Simulation summary

KPtBi (space group P213) was studied in r²SCAN, where its atomic volume equals 32.2 Å³ per atom.
Within r2SCAN+rVV10, Ti₀.₈₈Bi₀.₁₂O₁.₉₄ glass (remark: a learned potential made the glass; this method failed its lab check; its conductivities tend to be low) is found to have a κAF(600 K) of 1.30 W/m·K.
Na2Cu2ZrS4 (space group C2/m) was studied in r²SCAN, where its energy above the convex hull equals 1 meV per atom, its crystal binding energy relative to isolated atoms equals 4.27 eV atom⁻¹ and its density ρ equals 3.91 g/cm3.
Ho₂S₄Zn (space group No. 62) (at a temperature of 600 K) was studied in r²SCAN, where its κL,a equals 1.6 W/m·K, its b-axis lattice thermal conductivity equals 2.3 W/m·K and its LTC along the c-axis equals 2.1 W/m·K.